orthorhombic ErMo2Fe10 (Immm) by GGA-PBE -> cell volume V (26 atoms) 342.2 Å³, volume per atom 13.16 Å³
orthorhombic Pb2SbF7 (Fmm2) by r²SCAN -> cell volume V 652.8 Å³, number of atoms in the cell 40
SrCaSi2 (Amm2) by r²SCAN -> cell volume V 206.2 Å³, number of formula units Z 2
rhombohedral Mg5S4Te (R3m) by GGA-PBEsol -> cell volume V (hexagonal axes) 733.4 Å³, number of formula units Z 3, volume per atom 24.45 Å³
Mg3ZnO4 (P3m1) by vdW-DF3-opt1 -> cell volume V 94.86 Å³, number of atoms in the cell 8, volume per atom 11.86 Å³
trigonal GaWCN (P3m1) by r²SCAN -> cell volume V 48.85 Å³, number of atoms in the cell 4
rhombohedral CaEuSe2 (R-3m) by r²SCAN+rVV10 -> cell volume V (hexagonal axes, Z = 3) 324.6 Å³
orthorhombic AuAg9In2 (Cmmm) by r²SCAN -> cell volume V (Z = 2) 433.2 Å³, volume per atom 18.05 Å³
rhombohedral WCo3 (R-3m) by r²SCAN -> cell volume V (hexagonal axes, Z = 9) 408.8 Å³
tetragonal CuB2O4 (I-42d) by HSE -> cell volume V (Z = 12) 741.7 Å³
PbZrO3 (R-3) by mBEEF -> cell volume V (hexagonal axes, Z = 6) 547.0 Å³, volume per atom 18.23 Å³
orthorhombic YZnNiGe2 (F222) by HSE -> cell volume V 336.4 Å³, number of atoms in the cell 20
HfTaNb2N4 (P2/m) by PET-OMAD-S (machine-learned potential) -> cell volume V (8 atoms) 85.50 Å³
trigonal Cs2Al2Sb2O7 (P-3m1) by r²SCAN -> cell volume V 254.4 Å³, number of formula units Z 1
tetragonal BaCa2Br6 (I-42m) by r²SCAN+rVV10 -> cell volume V 664.7 Å³, number of atoms in the cell 18
cubic Cu6PbWTe8 (F-43m) by r²SCAN -> cell volume V (Z = 4) 1772 Å³